First-principles data

1. HoHI2 [P63/mmc]: r2SCAN+rVV10 unit-cell volume 208.5 Å³, number of atoms in the cell 8
2. Ru2CaGeP [I4mm]: DFT (LDA) cell volume V 163.4 Å³, number of formula units Z 2
3. CuZn2Mg3Sr6 [Cmmm]: PET-MAD-S 1.6 (machine-learned potential) volume of the unit cell (Z = 2) 778.3 Å³
4. SnIrSr [P4/nmm]: DFT-PBEsol unit cell volume 149.2 Å³, number of atoms in the cell 6
5. PbNa2F4 [Fd-3m]: DFT-r2SCAN unit-cell volume 905.0 Å³, number of atoms in the cell 56
6. Fe2SrO4 [P21/c]: r2SCAN+U unit-cell volume 807.5 Å³, number of atoms in the cell 56, volume per atom 14.42 Å³
7. HfCrN2 [P4/mmm]: DFT-PBE volume of the unit cell 42.48 Å³, number of atoms in the cell 4
8. zinc indate [Cmcm]: SevenNet-0 (machine-learned potential) volume of the conventional unit cell (Z = 4) 343.1 Å³
9. Ti2Ru2C3 [C2/m]: DFT-r2SCAN volume of the unit cell 158.3 Å³, number of atoms in the cell 14
10. Pb3Sc5 [P63/mcm]: HSEsol unit cell volume (16 atoms) 375.5 Å³
11. MnBa2SO6 [P4/mmm]: DFT-HSE06 (remark: not the ground state) volume of the unit cell 124.4 Å³, number of formula units Z 1
12. Bi2Pt2Ba3I [R-3m]: r2SCAN+rVV10 cell volume (hexagonal axes) 822.7 Å³, number of atoms in the cell 24